Calculated properties

According to r2SCAN+rVV10, Fm-3m Ag(111) on P42/mnm ZnF2(100), fit 2 has a closest atomic contact across the interface of 2.48 Å and an interface dipole barrier of -0.601 eV. According to optPBE-vdW, Si3N (Cmmm) (at 4.5 GPa) has a volume per atom of 23.0 Å³ per atom. At the DFT (r2SCAN) level, cubic Ag2 Pd6 S1 (Fm-3m) shows a bulk modulus B of 145 GPa. According to DFT (LDA), hexagonal At2 Pb1 (P63mc) (+2.4% uniaxial strain along [11-20]) has a computed band gap Eg of 1.26 eV. According to r2SCAN+D3(BJ)-ATM, the (101) surface of tetragonal Cu1 Y3 Zn2 (P4/mmm) (13.2 Å film) has an electron work function of 3.50 eV. According to DFT (r2SCAN), triclinic Gd4 O12 Zr3 (P-1) (at 300 K) has a 50% thermal conductivity accumulation frequency at 100 nm grain size of 71 cm⁻¹ and a 90% thermal conductivity accumulation frequency at 100 nm grain size of 193 cm⁻¹. According to hybrid DFT (HSE06), NiAs-type NbS (P63/mmc) (-3% uniaxial strain along [1-100]) has a computed band gap Eg of 0.00 eV. At the DFT (r2SCAN) level, MnIr5Al6 (Cmmm) shows a volume dependence of the magnetic moment, ∂ln m/∂ln V of 4.63 and a bulk modulus −V(∂P/∂V) of 227 GPa.